Calculated properties

With r2SCAN, we obtain for the (10-11) surface of Be (P63/mmc) (ending in Be over Be) a mean in-plane tensile surface stress of 2.2 N/m.
With PBEsol on HSE06 bands, we obtain for negative charge carriers (e⁻) in chalcopyrite MgSiAs2 a carrier drift mobility (300 K) of 530 cm² V⁻¹ s⁻¹, a μw (300 K) of 110 cm² V⁻¹ s⁻¹, a carrier diffusion coefficient at 300 K of 14 cm²/s, a momentum relaxation time at 300 K of 110 fs, an acoustic phonon contribution to resistivity (to the nearest 5%) of 15 and a m*_cond(300 K) of 0.35 m_0.
With PET-MAD-S 1.6 (machine-learned potential), we obtain for YNbGe (P4/nmm) (remark: doubtful: the cell is unstable against strain in DFT) a GH of 32.02 GPa, a polycrystalline Young's modulus (Hill) of 85.17 GPa, an elastic modulus C11 of 114.5 GPa, an elastic modulus C12 of 107.8 GPa, an elastic modulus C13 of 44.12 GPa and an elastic modulus C33 of 134.9 GPa.
Calculations on the Pd2TiIn(331) surface (Fm-3m) with r2SCAN yield a surface energy σ of 1.53 J/m^2.